DFT results

## triclinic C₅H₇N₃OS₂ in #2
HSE results
computed bandgap: 3.7 eV

## cubic Co₂GaGe in #225, ε_biax = +4.5% in the (001) plane
HSEsol results
DOS near E_F (about ±0.2 eV): 0.262 states/eV per atom
spin polarization around the Fermi energy: -18.34 %
largest local spin magnetic moment μ_spin: 1.088 μ_B
strain energy per atom: 38.66 meV atom⁻¹
average in-plane stress (tensile positive): 11.44 GPa

## rhombohedral Ni₄Ga₃Si in #146
r²SCAN results
imaginary part of the interband dielectric function at 0.5 eV: 9.0
imaginary part of the interband dielectric function at 0.75 eV: 23
imaginary part of the interband dielectric function at 1 eV: 31
imaginary part of the interband dielectric function at 1.25 eV: 26
imaginary part of the interband dielectric function at 1.5 eV: 21
imaginary part of the interband dielectric function at 2 eV: 25

## fluorite calcium difluoride, substitutional lanthanum impurity at the calcium site adjacent to interstitial hydrogen
HSE results
complex binding energy for neutral defects (positive means attraction): 3.91 eV

## hexagonal SmPdAs in #186, mobile holes (h⁺)
HSE results
peak τ-scaled power factor σS²/τ at 300 K: 2.7 ×10¹⁰ W/(m K² s)
peak τ-scaled power factor σS²/τ at 600 K: 6.7 ×10¹⁰ W/(m K² s)
peak τ-scaled power factor σS²/τ at 900 K: 11 ×10¹⁰ W/(m K² s)

## MnFe3Si4 in R3
r²SCAN results
DOS(E_F): 0.53 per eV per atom

## tetragonal Ca₄As₂O(001)/C-type Lu₂O₃(100) junction
r2SCAN+rVV10 with HSE06 band edges results
valence band discontinuity ΔE_v (positive if higher in the film): 3.70 eV
conduction band discontinuity ΔE_c (positive if higher in the film): -0.157 eV

## rhombohedral Sc₄IrZn₂Ga in #166, Ir-193 Moessbauer spectrometry
r²SCAN results
δ_IS (Ir, rel. to Ir metal): 1.83 mm/s

## Li2Mn3GeO6 in P31m
r2SCAN+U results
magnetization M: 0.0 μB per atom

## hexagonal La₃Pt₂AgIn₃ in #189
r²SCAN results
main component V_zz of the EFG tensor at La: -6.91 ×10²¹ V/m²
electric field gradient asymmetry η at the lanthanum nucleus: 0.38
absolute value of eQV_zz/h at the lanthanum nucleus: 34.4 MHz
max. NQR freq. (La): 7.27 MHz
main component V_zz of the EFG tensor at Ag: 2.33 ×10²¹ V/m²
electric field gradient asymmetry η at the silver nucleus: 0.00

## monazite-type CaSO4 in P21/c
r²SCAN results
electronic part of the relative permittivity (ε_el): 2.72
ionic contribution to the dielectric constant: 6.14
real part of the refractive index: 1.65
double refraction: 0.042
optical reflectivity at photon energies below E_g: 0.060
α_e: 6.19 Å³ per formula unit
measured: CaSO4 (anhydrite, Cmcm): electronic permittivity 2.5 (polycrystal, at optical frequencies), size of the birefringence 0.044 (at 589 nm, gamma minus alpha); CaSO4 (orthorhombic, Cmcm): refractive index 1.569 (single value listed)

## MgCu2SiTe4 in I-42m
HSE results
computed bandgap: 1.6 eV

## LaY3Sc4O12 in Pm
HSE results
computed direct gap E_g^dir: 6.14 eV
computed E_g^SOC: 6.14 eV

## scheelite-type yttrium vanadate, neutral vanadium vacancy, calculated in a cell of 24 atoms
OFR2 results
total spin moment per cell: 5 μ_B
largest local spin magnetic moment μ_spin: 0.887 μ_B

## tetragonal HgP₂ in #96
r²SCAN results
electron density-of-states effective mass: 0.40 m₀
effective density of states at the conduction band edge at 300 K: 6.3e+18 cm⁻³
gap to the next-higher conduction band: 0.00 eV
effective mass (holes): 0.61 m₀
hole DOS mass m_dh: 1.9 m₀
N_V (300 K): 6.6e+19 cm⁻³

## hexagonal CaY₂Au₆ in #191
r²SCAN results
volume-specific absorption cross-section σ_abs/V of a small sphere in H₂O (400–700 nm): 31 μm²/μm³
volume-specific absorption cross-section σ_abs/V of a small sphere in H₂O (700–1350 nm): 7.3 μm²/μm³